Computed values

Pt$_3$RuY$_2$Ge$_4$ in P$\bar{4}$m2 by r2SCAN -> elastic constant (C11) 211 GPa, elastic constant (C12) 119 GPa, elastic constant (C13) 130 GPa, elastic constant (C33) 200 GPa, elastic constant (C44) 54.7 GPa, elastic constant (C66) 69.1 GPa
SnHfMg$_2$N$_4$ in P2/m by r2SCAN -> elastic constant (C11) 398 GPa, elastic constant (C12) 102 GPa, elastic constant (C13) 67.9 GPa, elastic constant (C22) 444 GPa, elastic constant (C23) 58.3 GPa, elastic constant (C33) 375 GPa
MgYLa$_2$ in I4/mmm by r2SCAN -> elastic constant (C11) 56.7 GPa, elastic constant (C12) 10.5 GPa, elastic constant (C13) 25.3 GPa, elastic constant (C33) 41.9 GPa, elastic constant (C44) 34.5 GPa, elastic constant (C66) 21.9 GPa
C2H4O in P21/c by r2SCAN+rVV10 -> elastic constant (C46) 0.6 GPa
CuPt$_2$Mg$_3$Y$_3$ in P$\bar{6}$2m by r2SCAN -> elastic constant (C11) 111 GPa, elastic constant (C12) 58.2 GPa, elastic constant (C13) 71.9 GPa, elastic constant (C33) 107 GPa, elastic constant (C44) 34.9 GPa
InBr2 in Pnna by r2SCAN+rVV10 -> elastic constant (C44) 4.3 GPa, elastic constant (C55) 3.4 GPa, elastic constant (C66) 8.7 GPa
Au$_2$SbSe in Cm by r2SCAN -> elastic constant (C44) 34.3 GPa, elastic constant (C55) 20.3 GPa, elastic constant (C66) 7.1 GPa, elastic constant (C15) -1.0 GPa, elastic constant (C25) 17.3 GPa, elastic constant (C35) 6.6 GPa
TiEuO$_3$Cl in C2/m by r2SCAN -> elastic constant (C11) 180 GPa, elastic constant (C12) 78.2 GPa, elastic constant (C13) 64.3 GPa, elastic constant (C22) 198 GPa, elastic constant (C23) 51.7 GPa, elastic constant (C33) 115 GPa
Y$_{15}$LuO$_{24}$ in C2 by r2SCAN -> elastic constant (C11) 243 GPa, elastic constant (C12) 112 GPa, elastic constant (C13) 93.7 GPa, elastic constant (C22) 224 GPa, elastic constant (C23) 113 GPa, elastic constant (C33) 244 GPa
V9Ir in C2/m by r2SCAN -> elastic constant (C44) 78.9 GPa, elastic constant (C55) 50.8 GPa, elastic constant (C66) 44.2 GPa, elastic constant (C15) -24.7 GPa, elastic constant (C25) 14.6 GPa, elastic constant (C35) 7.7 GPa
C20H12Cd3N14S6 in P-1 by r2SCAN+rVV10 -> elastic constant (C44) 11.4 GPa, elastic constant (C55) 8.0 GPa, elastic constant (C66) 9.0 GPa, elastic constant (C14) -0.3 GPa, elastic constant (C15) 1.4 GPa, elastic constant (C16) -0.9 GPa
Rb2WBr6 in C2/m by r2SCAN+U+rVV10 -> elastic constant (C46) 4.0 GPa
Zr4NiCu in P4/mcc by r2SCAN -> elastic constant (C11) 152 GPa, elastic constant (C12) 123 GPa, elastic constant (C13) 91.8 GPa, elastic constant (C33) 143 GPa, elastic constant (C44) 20.0 GPa, elastic constant (C66) 5.3 GPa
meyerhofferite (CaB$_3$O$_3$(OH)$_5$·H$_2$O) by r2SCAN+rVV10 -> elastic constant (C11) 97.2 GPa, elastic constant (C12) 29.3 GPa, elastic constant (C13) 27.8 GPa, elastic constant (C22) 75.9 GPa, elastic constant (C23) 19.7 GPa, elastic constant (C33) 65.1 GPa
cobalt triantimonide in Im$\bar{3}$ by r2SCAN -> elastic constant (C11) 201 GPa, elastic constant (C12) 37.9 GPa, elastic constant (C44) 57.3 GPa
lisitsynite (KSi$_2$BO$_6$) by r2SCAN -> elastic constant (C44) 42.2 GPa, elastic constant (C55) 53.8 GPa, elastic constant (C66) 46.4 GPa
Al$_5$La$_3$O$_{12}$ in Ia$\bar{3}$d by r2SCAN -> elastic constant (C11) 308 GPa, elastic constant (C12) 104 GPa, elastic constant (C44) 90.2 GPa
Hg$_3$Tb in P6$_3$/mmc by r2SCAN -> elastic constant (C11) 91.8 GPa, elastic constant (C12) 62.6 GPa, elastic constant (C13) 52.5 GPa, elastic constant (C33) 120 GPa, elastic constant (C44) 21.0 GPa
MoNdBO$_6$ in P2$_1$/c by r2SCAN -> elastic constant (C11) 169 GPa, elastic constant (C12) 23.5 GPa, elastic constant (C13) 71.9 GPa, elastic constant (C22) 124 GPa, elastic constant (C23) 75.1 GPa, elastic constant (C33) 177 GPa
AuZnF$_6$ in P2$_1$/c by r2SCAN -> elastic constant (C44) 9.3 GPa, elastic constant (C55) 10.5 GPa, elastic constant (C66) 52.7 GPa, elastic constant (C15) 0.8 GPa, elastic constant (C25) 1.6 GPa, elastic constant (C35) 3.8 GPa
Al$_2$Ag$_3$Ca in P6/mmm by r2SCAN -> elastic constant (C11) 125 GPa, elastic constant (C12) 53.7 GPa, elastic constant (C13) 55.1 GPa, elastic constant (C33) 153 GPa, elastic constant (C44) 44.8 GPa
MnCrVGe in F$\bar{4}$3m by r2SCAN -> elastic constant (C11) 266 GPa, elastic constant (C12) 152 GPa, elastic constant (C44) 133 GPa
InSnF3 in Cm by r2SCAN+rVV10 -> elastic constant (C44) 11.3 GPa, elastic constant (C55) 14.6 GPa, elastic constant (C66) 6.9 GPa, elastic constant (C15) 2.4 GPa, elastic constant (C25) -19.4 GPa, elastic constant (C35) -1.9 GPa
Ni$_{12}$Yb$_2$As$_7$ in P$\bar{6}$ by r2SCAN -> elastic constant (C11) 231 GPa, elastic constant (C12) 126 GPa, elastic constant (C13) 111 GPa, elastic constant (C33) 210 GPa, elastic constant (C44) 36.8 GPa
C$_{16}$H$_{16}$Cl$_4$N$_2$O$_6$U in P$\bar{1}$ by r2SCAN+rVV10 -> elastic constant (C44) 3.9 GPa, elastic constant (C55) 25.3 GPa, elastic constant (C66) 4.1 GPa, elastic constant (C14) -1.5 GPa, elastic constant (C15) 22.8 GPa, elastic constant (C16) -3.1 GPa
AgRu$_3$Sc$_4$ in R$\bar{3}$m by r2SCAN -> elastic constant (C11) 209 GPa, elastic constant (C12) 96.2 GPa, elastic constant (C13) 100 GPa, elastic constant (C33) 207 GPa, elastic constant (C44) 63.2 GPa, elastic constant (C14) 9.9 GPa
Al$_3$Rh$_2$NiTiHf$_2$ in Amm2 by r2SCAN -> elastic constant (C11) 190 GPa, elastic constant (C12) 141 GPa, elastic constant (C13) 135 GPa, elastic constant (C22) 253 GPa, elastic constant (C23) 110 GPa, elastic constant (C33) 270 GPa
Cr$_2$Si$_2$O$_7$ in C2/m by r2SCAN+U -> elastic constant (C11) 294 GPa, elastic constant (C12) 132 GPa, elastic constant (C13) 151 GPa, elastic constant (C22) 272 GPa, elastic constant (C23) 157 GPa, elastic constant (C33) 312 GPa
ThB$_2$O$_5$ in C2/c by r2SCAN -> elastic constant (C11) 221 GPa, elastic constant (C12) 42.3 GPa, elastic constant (C13) 82.7 GPa, elastic constant (C22) 224 GPa, elastic constant (C23) 7.5 GPa, elastic constant (C33) 88.1 GPa
Gd$_2$ZnS$_2$O$_{14}$Te$_2$ in P$\bar{1}$ by r2SCAN -> elastic constant (C11) 107 GPa, elastic constant (C12) 23.3 GPa, elastic constant (C13) 40.0 GPa, elastic constant (C22) 100 GPa, elastic constant (C23) 35.5 GPa, elastic constant (C33) 78.6 GPa
ZnCrTiP$_3$O$_{12}$ in R3c by r2SCAN+U -> elastic constant (C11) 261 GPa, elastic constant (C12) 120 GPa, elastic constant (C13) 95.5 GPa, elastic constant (C33) 219 GPa, elastic constant (C44) 52.8 GPa, elastic constant (C14) -4.3 GPa
Ba2ZnB6O12 in P-1 by r2SCAN -> elastic constant (C45) -1.1 GPa, elastic constant (C46) 1.8 GPa, elastic constant (C56) 2.9 GPa